At the r²SCAN+rVV10 level, C₃₀H₂₈N₂NiS₄ in #2 shows a C11 of 17.6 GPa, a C12 of 9.9 GPa, a C13 of 8.8 GPa, a C22 of 17.9 GPa, a C23 of 12.2 GPa and a C33 of 17.4 GPa.
At the r2SCAN level, the Sr-Pd-Ag-Sn compound Sr₂Pd₄AgSn₃ in #115 shows a C11 of 105 GPa, a C12 of 54.8 GPa, a C13 of 79.9 GPa, a C33 of 104 GPa and a C66 of 13.3 GPa.
According to r²SCAN+rVV10, C₁₂H₁₆F₆N₂O₄V₂ in #2 has a C11 of 80.2 GPa, a C12 of 11.9 GPa, a C13 of 34.8 GPa, a C22 of 41.6 GPa, a C23 of 14.3 GPa and a C33 of 87.8 GPa.
According to r2SCAN, the Ti-Cu-Au compound Ti₄CuAu₃ in #99 has a C11 of 280 GPa, a C12 of 54.9 GPa, a C13 of 125 GPa, a C33 of 217 GPa, a C44 of 89.3 GPa and a C66 of 34.4 GPa.